Calculated properties

Compound & Space group & Method & Result \\
\hline
Ga2N & P63mc & HSE & cell volume V 74.55 Å³; number of atoms in the cell 6 \\
TiVAl2 & P4/mmm & GGA-PBEsol & unit-cell volume (4 atoms) 59.17 Å³ \\
GeYInSe4 & I-4m2 & GGA-PBEsol & unit cell volume (Z = 2) 345.1 Å³; volume per atom 24.65 Å³ \\
Ca2Zr3Ge4 & P21/c & GGA-PBEsol & cell volume V (18 atoms) 376.6 Å³ \\
CuCd2AlSe4 & I-4 & GGA-PBEsol & unit cell volume (Z = 2) 391.6 Å³ \\
MgSiF6 & R-3 & r²SCAN+rVV10 & volume of the conventional unit cell (hexagonal axes, Z = 3) 258.2 Å³; volume per atom 10.76 Å³ \\
PtCo2CuRuAl5 & Cm & GGA-PBEsol & unit cell volume 275.6 Å³; number of formula units Z 2 \\
Na3Al13Te20 & R3 & r²SCAN+rVV10 & volume of the unit cell (hexagonal axes) 3342 Å³; number of formula units Z 3 \\
Cd2Ge2PAs3 & C2 & HSE & conventional cell volume 393.1 Å³; number of formula units Z 2; volume per atom 24.57 Å³ \\
Zr4SiC2P & P-6m2 & GGA-PBEsol & cell volume V 124.7 Å³; number of atoms in the cell 8 \\
Ba2InTaO6 & P4/mmm & GGA-PBEsol & unit-cell volume 142.3 Å³; number of formula units Z 1 \\
Pb2GeSeTe2 & Imm2 & LDA & unit cell volume (12 atoms) 340.6 Å³ \\
NbW7 & Im-3m & MACE-MPA-0 (machine-learned potential) & volume of the conventional unit cell (Z = 2) 260.2 Å³; volume per atom 16.26 Å³ \\
La2Sc4Ge3O2 & I4/mmm & GGA-PBEsol & unit cell volume (22 atoms) 430.7 Å³ \\
C14H14I6Sn & Cc & PET-OMAD-S (machine-learned potential) & conventional cell volume (Z = 4) 2303 Å³ \\
Sc2AsSb & P4/mmm & MACE-MPA-0 (machine-learned potential) & cell volume 93.01 Å³; number of formula units Z 1 \\